## rhombohedral Hf2GaZn3 (R-3m)
WC results
volume of the unit cell (hexagonal axes, Z = 3): 287.5 Å³
volume per atom: 15.97 Å³

## tetragonal Fe5Co3Ni2 (P4/mmm)
DFT (PBEsol) results
volume of the unit cell (10 atoms): 110.0 Å³

## monoclinic Co2Ni3In (Cm)
DFT (r2SCAN) results
volume of the unit cell (Z = 24): 1824 Å³

## orthorhombic RbKNa2O2 (Pmma)
DFT (r2SCAN) results
volume of the unit cell: 204.1 Å³
number of formula units Z: 2

## tetragonal Co3InAl2 (P4/mmm)
hybrid DFT (HSE06) results
volume of the unit cell (6 atoms): 73.71 Å³

## AgPd3O4 (Pm-3n)
DFT (PBEsol) results
volume of the unit cell: 185.6 Å³
number of formula units Z: 2
volume per atom: 11.60 Å³

## monoclinic InGaAl2N4 (Cm)
DFT (PBEsol) results
volume of the unit cell: 190.2 Å³
number of atoms in the cell: 16
volume per atom: 11.88 Å³

## Ti6GaN (R-3)
DFT (r2SCAN) results
volume of the unit cell (hexagonal axes, 24 atoms): 364.3 Å³
volume per atom: 15.18 Å³

## monoclinic Na5IO6 (C2/m)
DFT (r2SCAN) results
volume of the unit cell (Z = 2): 293.3 Å³

## tetragonal ThPI (P4/nmm)
r2SCAN+rVV10 results
volume of the unit cell (Z = 2): 181.3 Å³

## tetragonal SiGe7 (P-4m2)
optB86b-vdW results
volume of the unit cell: 187.3 Å³
number of formula units Z: 1
volume per atom: 23.41 Å³

## pyrochlore Sc2Si2O7 (Fd-3m)
PET-OMat-S (machine-learned potential) results
volume of the unit cell (Z = 8): 823.6 Å³
volume per atom: 9.359 Å³

## HfGeO4 (I-4m2)
DFT (PBEsol) results
volume of the unit cell: 146.5 Å³
number of atoms in the cell: 12
volume per atom: 12.20 Å³

## cubic Y4BiAs3 (Pm-3m)
PET-OMAD-S (machine-learned potential) results
volume of the unit cell (Z = 1): 204.3 Å³
volume per atom: 25.53 Å³

## orthorhombic SrGa2Sn4 (Cmmm)
DFT (r2SCAN) results
volume of the unit cell (14 atoms): 384.6 Å³
volume per atom: 27.47 Å³

## VReFe4 (F-43m)
DFT-LDA results
volume of the unit cell: 263.7 Å³
number of atoms in the cell: 24

## monoclinic BiSbSeTe2 (C2/m)
PBE+D3(BJ) results
volume of the unit cell: 614.5 Å³
number of formula units Z: 4

## tetragonal tetrapotassium orthosilicate (K4SiO4) (P-421c)
DFT (r2SCAN) results
volume of the unit cell (18 atoms): 308.9 Å³

## monoclinic Y4As2PTe (P2/m)
r2SCAN+rVV10 results
volume of the unit cell: 200.4 Å³
number of formula units Z: 1
volume per atom: 25.05 Å³

## trigonal BaLuInBr6 (P-31c)
DFT (PBE) results
volume of the unit cell: 738.2 Å³
number of atoms in the cell: 18

## PdTeI2 (P-1)
r2SCAN+rVV10 results
volume of the unit cell (8 atoms): 250.3 Å³

## trigonal W2Sn3S5Se5 (P3m1)
DFT-LDA results
volume of the unit cell: 318.5 Å³
number of atoms in the cell: 15

## K3SbS4 (I-43m)
HSEsol results
volume of the unit cell (16 atoms): 453.6 Å³

## orthorhombic Ba2CaInTe5 (Cmc21)
r2SCAN+rVV10 results
volume of the unit cell (36 atoms): 1306 Å³